crystal  space group  functional  remark  result
monoclinic LiAg2SbS3  Cc  r2SCAN+rVV10  -  unit cell volume (Z = 4) 589.4 Å³; volume per atom 21.05 Å³
monoclinic ScGe2GaSeS4  Cm  DFT-r2SCAN  -  unit cell volume (Z = 2) 378.4 Å³
B2 ScAl  Pm-3m  DFT-PBEsol  -  unit cell volume 37.41 Å³; number of atoms in the cell 2; volume per atom 18.71 Å³
monoclinic RuIr6  C2/m  MACE-MPA-0 (machine-learned potential)  -  unit cell volume (Z = 2) 200.4 Å³
MgScPtCu  F-43m  PET-OMAD-S (machine-learned potential)  -  unit cell volume (Z = 4) 256.2 Å³
tetragonal Mg2SiSe4  I-42m  MS-PBEl  -  unit cell volume 391.8 Å³; number of formula units Z 2
bonattite (CuSO4·3H2O)  -  DFT-r2SCAN  -  unit cell volume (60 atoms) 528.0 Å³
monoclinic C5H5ClIN  P2_1/m  r2SCAN+D3(BJ)  -  unit cell volume (Z = 2) 363.5 Å³
tetragonal Pd3Cu21Ag2Au10  P4/mmm  DFT-r2SCAN  -  unit cell volume 497.5 Å³; number of formula units Z 1
cubic MgTiIrAl  F-43m  DFT-PBEsol  -  unit cell volume (Z = 4) 237.8 Å³
anti-CdCl2-type cesium oxide  R-3m  PET-MAD-S 1.6 (machine-learned potential)  doubtful: it relaxed to a cell whose proportions differ from the given one's by over 8%  unit cell volume (hexagonal axes) 295.0 Å³; number of formula units Z 3
trigonal lithium aluminum telluride  P3m1  WC  -  unit cell volume (4 atoms) 104.5 Å³; volume per atom 26.12 Å³